DFT results

We ran hybrid DFT (HSE06) on a vacancy on the oxygen sublattice in monoclinic strontium zinc tungstate (Wyckoff 4e, x = 0.31, y = 0.24, z = 0.03) (remark: further charges may be stable; The perfect crystal gains by a distortion that a defect or a carrier set off in another calculation, so it is probably unstable at 0 K, and these numbers are for the undistorted form) and found that its (2+/0) defect level above the top of the valence band is 3.54 eV, its (2+/0) defect level below the bottom of the conduction band is 1.04 eV, its (0/-) defect level above the top of the valence band is 3.79 eV and its (0/-) defect level below the bottom of the conduction band is 0.79 eV.
When a vacancy on the nitrogen sublattice in triclinic C$_{17}$H$_{17}$ClN$_2$O$_3$ (P$\bar{1}$) (on the 2i (0.46, 0.76, 0.42) site) is calculated with DD-RSH-CAM, the (+/0) defect level above the top of the valence band is 3.24 eV, the (+/0) defect level below the bottom of the conduction band is 2.02 eV, the (0/-) defect level above the top of the valence band is 3.61 eV and the (0/-) defect level below the bottom of the conduction band is 1.66 eV.
We ran hybrid DFT (HSE06) on the carbon-vacancy pair ($\mathrm{C_{O}}$–$\mathrm{V_{O}}$) in monoclinic hafnium dioxide (P2$_1$/c) and found that its (4+/0) defect level above the top of the valence band is 2.48 eV, its (4+/0) defect level below the bottom of the conduction band is 3.20 eV, its (0/-) defect level above the top of the valence band is 4.53 eV, its (0/-) defect level below the bottom of the conduction band is 1.16 eV, its (-/2-) defect level above the top of the valence band is 4.83 eV and its (-/2-) defect level below the bottom of the conduction band is 0.86 eV.
We ran r2SCAN with HSE06 band edges on a gallium interstitial in monoclinic GaVO$_4$ (gallium vanadate) (C2/m) and found that its (3+/2+) defect level above the top of the valence band is 2.12 eV, its (3+/2+) defect level below the bottom of the conduction band is 1.59 eV, its (2+/+) defect level above the top of the valence band is 3.27 eV and its (+/0) defect level above the top of the valence band is 3.40 eV.
We ran hybrid DFT (HSE06) on an oxygen interstitial in orthorhombic Mg$_2$SiO$_4$ (magnesium orthosilicate) (Cmc2$_1$) and found that its (2+/0) defect level above the top of the valence band is 1.10 eV, its (2+/0) defect level below the bottom of the conduction band is 5.64 eV, its (0/-) defect level above the top of the valence band is 2.53 eV, its (0/-) defect level below the bottom of the conduction band is 4.22 eV, its (-/2-) defect level above the top of the valence band is 3.72 eV and its (-/2-) defect level below the bottom of the conduction band is 3.03 eV.
We ran DD-RSH-CAM on a potassium-for-barium substitution in cubic barium tin oxide (Pm$\bar{3}$m) (remark: further charges may be stable) and found that its (0/-) defect level above the top of the valence band is 1.31 eV and its (0/-) defect level below the bottom of the conduction band is 2.39 eV.
We ran hybrid DFT (HSE06) on Si on Al's site in In7AlAs8 (F-43m) and found that its (+/0) defect level above the top of the valence band is 0.69 eV and its (+/0) defect level below the bottom of the conduction band is 0.00 eV.
When O vacancy in Bi4Ta2O11 (P-1) (site 2i at 0.48 0.45 0.69) is calculated with r2SCAN with HSE06 band edges (remark: further charges may be stable), the (2+/0) defect level above the top of the valence band is 2.77 eV and the (2+/0) defect level below the bottom of the conduction band is 1.29 eV.
We ran r2SCAN+rVV10 with HSE06 band edges on an yttrium-for-antimony substitution in orthorhombic antimony(III) selenide (Wyckoff position 4c at (0.03, 0.25, 0.17)) (remark: further charges may be stable) and found that its (2+/0) defect level above the top of the valence band is 0.24 eV and its (2+/0) defect level below the bottom of the conduction band is 1.17 eV.
We ran hybrid DFT (HSE06) on a vacancy on the aluminum sublattice in 2H delafossite copper(I) aluminate and found that its (2-/3-) defect level above the top of the valence band is 1.26 eV and its (2-/3-) defect level below the bottom of the conduction band is 2.23 eV.
When a vacancy on the selenium sublattice in orthorhombic ordered Mg$_{0.5}$Zn$_{0.5}$Se (Pmc2$_1$) (Wyck. 2a, frac. coords. 0 0.17 0.38) is calculated with DD-RSH-CAM, the (2+/0) defect level above the top of the valence band is 2.20 eV, the (2+/0) defect level below the bottom of the conduction band is 1.59 eV, the (0/-) defect level above the top of the valence band is 3.51 eV, the (0/-) defect level below the bottom of the conduction band is 0.29 eV, the (-/2-) defect level above the top of the valence band is 3.77 eV and the (-/2-) defect level below the bottom of the conduction band is 0.03 eV.
When a cobalt-for-molybdenum substitution in tetragonal Y$_2$Mo$_3$O$_{12}$ (yttrium molybdate) (P$\bar{4}$2$_1$m) (Wyckoff 4e, x = 0.21, y = 0.71, z = 0.64) is calculated with hybrid DFT (HSE06), the (2-/3-) defect level above the top of the valence band is 4.32 eV and the (2-/3-) defect level below the bottom of the conduction band is 0.70 eV.